Computed values

Calculations on Sr3Ca3As4P2 (P-62m) with HSE06 + spin-orbit coupling yield a undoped Seebeck coefficient with scattering by density of states (300 K) of -454 μV/K, a undoped Seebeck coefficient with scattering by density of states (600 K) of -255 μV/K and a undoped Seebeck coefficient with scattering by density of states (900 K) of -192 μV/K.
With HSE06 + spin-orbit coupling, we obtain for TiNb3O6 (R-3, rhombohedral) a undoped Seebeck coefficient with scattering by density of states (900 K) of 311 μV/K.
Calculations on zinc-blende CdS with r2SCAN + spin-orbit coupling yield a undoped Seebeck coefficient with scattering by density of states (900 K) of -829 μV/K.
With HSE06 + spin-orbit coupling, we obtain for Ca5As3F (I4/mcm, tetragonal) a undoped Seebeck coefficient with scattering by density of states (900 K) of -95 μV/K.
With r2SCAN + spin-orbit coupling, we obtain for LaAuSb (P63/mmc) (remark: The undoped crystal's own electrons and holes change the coefficient by 10 μV/K or more up to 10²⁰ per cm³ at 300 K, up to 10²⁰ at 600 K and up to 10²⁰ at 900 K, and the second set's often at heavier doping and lower temperature too. Those values, of which some even have their sign reversed, hang on the overlap, and on giving electrons and holes the same relaxation time. r2SCAN can close a real gap) a undoped Seebeck coefficient with scattering by density of states (900 K) of 16 μV/K.
With HSE06 + spin-orbit coupling, we obtain for SrCaMgAs2 (Cmc21, orthorhombic) a undoped Seebeck coefficient with scattering by density of states (900 K) of -401 μV/K.
Calculations on B2 ScRh (Pm-3m) with r2SCAN + spin-orbit coupling (remark: The undoped crystal's own electrons and holes change the coefficient by 10 μV/K or more up to 10²¹ per cm³ at 300 K, up to 10²¹ at 600 K and up to 10²¹ at 900 K, and the second set's often at heavier doping and lower temperature too. Those values, of which some even have their sign reversed, hang on the overlap, and on giving electrons and holes the same relaxation time) yield a undoped Seebeck coefficient with scattering by density of states (300 K) of 7 μV/K, a undoped Seebeck coefficient with scattering by density of states (600 K) of 15 μV/K and a undoped Seebeck coefficient with scattering by density of states (900 K) of 21 μV/K.
With r2SCAN + spin-orbit coupling, we obtain for CaAuBi (F-43m, cubic) (remark: The undoped crystal's own electrons and holes change the coefficient by 10 μV/K or more up to 10²⁰ per cm³ at 300 K, up to 10²⁰ at 600 K and up to 10²⁰ at 900 K, and the second set's often at heavier doping and lower temperature too. Those values, of which some even have their sign reversed, hang on the overlap, and on giving electrons and holes the same relaxation time. r2SCAN can close a real gap. HSE06 gives these bands no gap) a undoped Seebeck coefficient with scattering by density of states (300 K) of -22 μV/K, a undoped Seebeck coefficient with scattering by density of states (600 K) of -22 μV/K and a undoped Seebeck coefficient with scattering by density of states (900 K) of -16 μV/K.
Calculations on BiRe2O6 (C2/c, monoclinic) with HSE06 + spin-orbit coupling yield a undoped Seebeck coefficient with scattering by density of states (300 K) of 4 μV/K, a undoped Seebeck coefficient with scattering by density of states (600 K) of 23 μV/K and a undoped Seebeck coefficient with scattering by density of states (900 K) of 46 μV/K.
With HSE06 + spin-orbit coupling, we obtain for Rb2TeSe4 (C2/m) a undoped Seebeck coefficient with scattering by density of states (900 K) of -704 μV/K.
Calculations on PrSF (P4/nmm, tetragonal) with r2SCAN + spin-orbit coupling yield a undoped Seebeck coefficient with scattering by density of states (900 K) of -898 μV/K.
With r2SCAN + spin-orbit coupling, we obtain for chalcopyrite AgGaSe2 (remark: The undoped crystal's own electrons and holes change the coefficient by 10 μV/K or more up to 10¹⁸ per cm³ at 900 K, and the second set's often at heavier doping and lower temperature too. Those values hang on the gap, and on giving electrons and holes the same relaxation time. r2SCAN usually makes a gap too narrow. HSE06 gives these bands a gap of 1.37 eV) a undoped Seebeck coefficient with scattering by density of states (600 K) of -667 μV/K and a undoped Seebeck coefficient with scattering by density of states (900 K) of -430 μV/K.
With HSE06 + spin-orbit coupling, we obtain for In4GeS3 (I4/mmm) a undoped Seebeck coefficient with scattering by density of states (300 K) of 7 μV/K, a undoped Seebeck coefficient with scattering by density of states (600 K) of 11 μV/K and a undoped Seebeck coefficient with scattering by density of states (900 K) of 13 μV/K.
With r2SCAN + spin-orbit coupling, we obtain for DyAuPb (F-43m, cubic) (remark: The undoped crystal's own electrons and holes change the coefficient by 10 μV/K or more up to 10²⁰ per cm³ at 300 K, up to 10²⁰ at 600 K and up to 10²⁰ at 900 K, and the second set's often at heavier doping and lower temperature too. Those values, of which some even have their sign reversed, hang on the overlap, and on giving electrons and holes the same relaxation time. r2SCAN can close a real gap. In the DFT code and without spin-orbit coupling, HSE06 gives these bands no gap) a undoped Seebeck coefficient with scattering by density of states (300 K) of 36 μV/K, a undoped Seebeck coefficient with scattering by density of states (600 K) of 26 μV/K and a undoped Seebeck coefficient with scattering by density of states (900 K) of 17 μV/K.
With r2SCAN + spin-orbit coupling, we obtain for SrGaAsO (P63mc, hexagonal) a undoped Seebeck coefficient with scattering by density of states (900 K) of -850 μV/K.
With HSE06 + spin-orbit coupling, we obtain for Al5C3N (P63mc) a undoped Seebeck coefficient with scattering by density of states (900 K) of -856 μV/K.